Q: What does r²SCAN give for HfPt3 (R-3m, rhombohedral)?
A: The volume of the unit cell (hexagonal axes) is 577.4 Å³ and the number of atoms in the cell is 36.

Task: estimate the r2SCAN+rVV10 result for Rb2AsTe3 (C2/m).
Answer: cell volume 1078 Å³ and number of atoms in the cell 24

Task: estimate the r²SCAN result for Sm3VO7 (C2/m, monoclinic).
Answer: cell volume 2005 Å³, number of formula units Z 12 and volume per atom 15.19 Å³

Q: What does PBEsol give for Ta2NbWAl12 (Pmmm, orthorhombic)?
A: The unit cell volume (Z = 1) is 246.5 Å³.

Task: estimate the PET-OMAD-S (machine-learned potential) result for MgTaPt2 (P4/mmm, tetragonal).
Answer: unit cell volume (Z = 1) 62.82 Å³

Task: estimate the r²SCAN result for LaTi7Ta8C16 (P-1, triclinic).
Answer: volume of the conventional unit cell (32 atoms) 359.0 Å³

Task: estimate the r²SCAN result for MgSnTe2 (R-3m, rhombohedral).
Answer: cell volume V (hexagonal axes) 707.6 Å³ and number of atoms in the cell 24

Task: estimate the rMS-RPBEl result for Ga3PAs2 (Imm2, orthorhombic).
Answer: unit cell volume (Z = 2) 269.3 Å³ and volume per atom 22.44 Å³

Task: estimate the r²SCAN result for Y2MgB4O10 (P21/c).
Answer: conventional cell volume 307.0 Å³ and number of formula units Z 2

Q: What does r2SCAN+rVV10 give for 1T-PtS2?
A: The volume of the conventional unit cell (Z = 1) is 56.04 Å³ and the volume per atom is 18.68 Å³.

Q: What does r²SCAN give for Pd5Cu7 (C2/m)?
A: The unit cell volume (24 atoms) is 312.0 Å³.

Q: What does r²SCAN give for Ti5SiSb3 (Pnma, orthorhombic)?
A: The volume of the unit cell is 673.6 Å³, the number of formula units Z is 4 and the volume per atom is 18.71 Å³.